Computed values

the yttrium manganese germanide Y3Mn4Ge4 (Immm) was studied in PET-OMat-S (machine-learned potential), where its formation energy equals -0.5 eV/atom.
Within r2SCAN+rVV10, intermetallic Sr6IrBi2 (P-62m) is found to have a shear modulus of 19.2 GPa, a Young's modulus of 48.2 GPa, a Poisson ratio of 0.26, a density of 5.94 g/cm³, a hydrostatic bulk modulus of 33.1 GPa and a universal anisotropy index of 0.05.
Mg4Ti6O4N5 (Cmmm) was studied in DFT-r2SCAN, where its bulk modulus equals 216 GPa.
the lead fluoride Pb2F3 (Pmmn) was studied in r2SCAN+rVV10, where its formation energy equals -2.3 eV/atom.
Within r2SCAN+rVV10, the rubidium copper zirconium telluride Rb2Cu2ZrTe4 (C222) is found to have an energy above hull of 0.0 meV/atom, a cohesive energy of 3.75 eV/atom, a density of 5.32 g/cm³ and a formation energy with spin-orbit coupling of -0.869 eV/atom.
The point defect Se_Te (site 3 of 6) in magnesium mercury telluride MgHg2Te3 (P3m1) (1 out of 18) was studied in DFT-PBEsol, where its substitution energy equals -0.2 eV.
intermetallic Fe4Ni7Pd (P-1) was studied in DFT-r2SCAN, where its formation energy equals 0.0 eV/atom.
the zirconium platinum boride Zr2Pt6B (Fm-3m) was studied in SevenNet-l3i5 (machine-learned potential), where its formation energy equals -0.8 eV/atom.
Within DFT-r2SCAN, the zinc tantalum oxide Zn4Ta2O9 (P-3c1) is found to have a formation energy of -2.3 eV/atom.
Within r2SCAN+U, gadolinium cuprate (I4/mmm) is found to have a largest atomic moment of 6.85 μB, a magnetisation of 0.00 T and a lead of parallel spins over the best other order of -59 meV per magnetic atom.
Within r2SCAN+rVV10, Sr2ScZrAs4 (P2/m) is found to have a quadrupole coupling size (Zr) of 5.23 MHz and a highest NQR line (Zr) of 1.44 MHz.
Within r2SCAN+rVV10, the interface between Rh(001) and ZnO(10−10) (wurtzite structure) is found to have a spacing of 1.98 Å.
Within DFT-r2SCAN, the magnesium copper phosphide MgCuP (F-43m) is found to have a formation energy of -0.5 eV/atom.
intermetallic HfNi2(110) surface (I4/mmm) was studied in DFT-r2SCAN, where its adsorption energy of whole NH3 in r2SCAN equals -1.25 eV.
the yttrium iridium indium silicide Y2Ir5InSi2 (P4/mbm) was studied in DFT-r2SCAN, where its reflectance (450 nm) equals 43 %, its reflectance (550 nm) equals 55 %, its reflectance (633 nm) equals 57 % and its reflectance (650 nm) equals 58 %.
Ti2ZnB2 (Cmmm) was studied in anisotropic Eliashberg theory in r2SCAN, where its superconducting temperature by anisotropic Eliashberg theory in r2SCAN equals 0.0 K.